When Ca3 Mg2 Sn4 (C2/m) is calculated with r2SCAN meta-GGA, the electronic DOS at the Fermi energy is 0.21 per eV per atom. We ran r2SCAN+U on Cu1 O6 Pt2 Rh1 (Cmmm) and found that its electronic DOS at the Fermi energy is 0.36 per eV per atom. We ran r2SCAN meta-GGA on double perovskite Sr2CeIrO6 and found that its electronic DOS at the Fermi energy is 0.16 per eV per atom. When Bi1 C1 Hf2 (P63/mmc) is calculated with r2SCAN meta-GGA, the electronic DOS at the Fermi energy is 0.41 per eV per atom. We ran r2SCAN meta-GGA on V3Zn2C (P4132) and found that its electronic DOS at the Fermi energy is 0.50 per eV per atom. We ran r2SCAN meta-GGA on Al3 Ni2 V1 (P4/mmm) and found that its electronic DOS at the Fermi energy is 0.33 per eV per atom. We ran r2SCAN meta-GGA on HfTi2Zn3 (P-3m1) and found that its electronic DOS at the Fermi energy is 0.24 per eV per atom. When TiSi2 (Pnma) is calculated with r2SCAN meta-GGA, the electronic DOS at the Fermi energy is 0.16 per eV per atom. We ran r2SCAN meta-GGA on As1 La1 O2 Ti1 (Cmcm) and found that its electronic DOS at the Fermi energy is 0.012 per eV per atom. We ran r2SCAN meta-GGA on In2 Pd1 Pt3 Y2 (P3m1) and found that its electronic DOS at the Fermi energy is 0.57 per eV per atom. We ran r2SCAN meta-GGA on Cu1 Sn4 (I4/mmm) and found that its electronic DOS at the Fermi energy is 0.49 per eV per atom. When Mg4Rh2PdAg (R-3m) is calculated with r2SCAN meta-GGA, the electronic DOS at the Fermi energy is 0.25 per eV per atom. When Mn2P (Pnma) is calculated with r2SCAN meta-GGA, the electronic DOS at the Fermi energy is 0.25 per eV per atom. We ran r2SCAN meta-GGA on TaRh2 (I41/amd) and found that its electronic DOS at the Fermi energy is 0.47 per eV per atom. When Nb3 Pd1 S6 (P6322) is calculated with r2SCAN meta-GGA, the electronic DOS at the Fermi energy is 0.71 per eV per atom. We ran r2SCAN meta-GGA on Ag1 Mg4 Y1 (P-62m) and found that its electronic DOS at the Fermi energy is 0.63 per eV per atom. We ran r2SCAN+rVV10 on Au2 Bi6 Pt1 Rh1 (P21/c) and found that its electronic DOS at the Fermi energy is 0.48 per eV per atom. We ran r2SCAN meta-GGA on Co1 Pt1 Sc1 Sn1 (F-43m) and found that its electronic DOS at the Fermi energy is 0.23 per eV per atom. We ran r2SCAN meta-GGA on Th2Mn12P7 (P-6) and found that its electronic DOS at the Fermi energy is 0.52 per eV per atom. We ran r2SCAN meta-GGA on Ag1 Cu1 La2 (Amm2) and found that its electronic DOS at the Fermi energy is 0.84 per eV per atom. When Ba8 Ga1 In2 (C2/m) is calculated with r2SCAN meta-GGA, the electronic DOS at the Fermi energy is 0.53 per eV per atom. We ran r2SCAN meta-GGA on Ba4 O12 Pt3 Y1 (C2/m) and found that its electronic DOS at the Fermi energy is 0.40 per eV per atom. We ran r2SCAN meta-GGA on Mn1 Mo1 P1 (P-62m) and found that its electronic DOS at the Fermi energy is 0.45 per eV per atom. We ran r2SCAN+U on quadruple perovskite BiMn7O12 (Cm) and found that its electronic DOS at the Fermi energy is 0.13 per eV per atom. When Mo5 Nb2 Ta1 (I4/mmm) is calculated with r2SCAN meta-GGA, the electronic DOS at the Fermi energy is 0.52 per eV per atom. When Cr2 Te6 V1 (C2/m) is calculated with r2SCAN+rVV10, the electronic DOS at the Fermi energy is 0.37 per eV per atom. When Ag1 Br4 Ni1 (P2/m) is calculated with r2SCAN+U+rVV10, the electronic DOS at the Fermi energy is 0.45 per eV per atom. We ran r2SCAN meta-GGA on Ge3 Li2 Lu3 (Cmcm) and found that its electronic DOS at the Fermi energy is 0.24 per eV per atom. When Au1 H1 La1 (P4/nmm) is calculated with r2SCAN meta-GGA, the electronic DOS at the Fermi energy is 0.50 per eV per atom. We ran r2SCAN meta-GGA on Zr3Ti13 (Amm2) and found that its electronic DOS at the Fermi energy is 0.91 per eV per atom. We ran r2SCAN meta-GGA on Al3 La2 Pt4 Sc1 (P-4m2) and found that its electronic DOS at the Fermi energy is 0.64 per eV per atom. We ran r2SCAN meta-GGA on TiNbAlC (P-6m2) and found that its electronic DOS at the Fermi energy is 0.32 per eV per atom.